Computed values

Formula	Space group	Case	Functional	Remark	Result
Zn6S3Se2Te	P3m1	(0001)-plane biaxial strain: +1.5%, cell clamped out of plane	r2SCAN	-	lowest Γ-point phonon frequency excluding acoustic modes (imaginary reported as negative) 33.24 cm-1
Pt12AgIn3	P4/mmm	-	r2SCAN	-	CIE 1976 lightness 85; color coordinate a* -1; CIELAB b* (+ yellow, − blue) 6; colour coordinate C* (CIELAB) 6
GeNb3S6	P6_3/mcm	-	r2SCAN	-	ratio of absorption cross-section to particle volume for a small sphere suspended in water at wavelengths of 400 to 700 nm 7.5 μm²/μm³; ratio of absorption cross-section to particle volume for a small sphere suspended in water at wavelengths of 700 to 1350 nm 1.2 μm²/μm³
ordered Ba1.5Ca0.5Mg	P4/mmm	-	r2SCAN	doubtful	Drude plasma energy ħω_p along the c axis 2.335 eV
PdNi5	P-6m2	-	PBEsol	without LO-TO splitting	ω_max(Γ) 297 cm-1
ZrVO4 (010) surface	C2/m	outermost layer ZrVO4, subsurface ZrVO4, from the bulk band edges	HSE06	-	E_vac − E_VBM 6.61 eV
copper germanium sulphide	Imm2	-	r2SCAN	-	mean vibrational wavenumber of the Cu sublattice 120 cm-1; mean vibrational wavenumber of the Ge sublattice 188 cm-1; mean vibrational wavenumber of the S sublattice 269 cm-1
Ti4C3As	P6_3/mmc	-	r2SCAN	metallic, and in good metals electrons carry most of the heat	Pugh ratio (K/G) 1.82; longitudinal elastic wave velocity (vl) 8.31 km s⁻¹; transverse sound velocity 4.68 km s⁻¹; mean sound speed 5.20 km s⁻¹; ΘD 683 K; minimum lattice contribution to the thermal conductivity 1.9 W/m-K
C11H13ClN2O	P-1	-	HSE06+D3	-	calculated direct band gap 4.169 eV
Al0.733Co0.267P	F-43m	random alloy	r2SCAN	-	ρ_calc 2.91 g/cm^3
chromium monocarbide	Fm-3m	under biaxial strain of -1% in the (001) plane	PBEsol	-	density of states within about 0.2 eV of the Fermi energy 1.070 states/eV per atom; Fermi velocity averaged over the Fermi surface 2.886 10⁵ m/s; strain energy 3.713 meV per atom; mean in-plane stress (negative in compression) -7.546 GPa
TiPd2Cu2	C2/m	-	r2SCAN	-	Ti-site Vzz 1.92 ×10²¹ V/m²; (Vxx − Vyy)/Vzz at the Ti site 0.02; modulus of the titanium nuclear quadrupole coupling e²Qq/h 11.5 MHz; position of the highest-frequency peak in the titanium NQR spectrum 2.45 MHz; Pd-site Vzz -6.92 ×10²¹ V/m²; (Vxx − Vyy)/Vzz at the Pd site 0.45
c-boron nitride	-	O-C pair (O_N–C_N)	r2SCAN	at or just beyond a band edge in HSE06	charge-state transition level (0/-2) referenced to the VBM 5.34 eV
K2IrCl5·H2O	Pnma	-	r2SCAN	-	mean force-constant self-term for K 23 N/m; mean force-constant self-term for Ir 410 N/m; mean force-constant self-term for O 605 N/m; mean force-constant self-term for H 256 N/m; mean force-constant self-term for Cl 87 N/m
amorphous Ge3Te4Se3	-	-	r2SCAN with HSE06's shift	a learned potential made the glass	n (λ = 1550 nm) 3.467
ZnNi2IrO6	R3	600 K	r2SCAN+U	-	κL 3.4 W/m-K; κL (isotopically pure) 3.4 W/m-K; lattice thermal conductivity at a grain size of 100 nm 2.6 W/m-K; lattice contribution to the thermal diffusivity 0.89 mm²/s; CV 3.77 MJ/(m³ K); anharmonic phonon linewidth as a percentage of phonon frequency (weighted by heat capacity) 4.0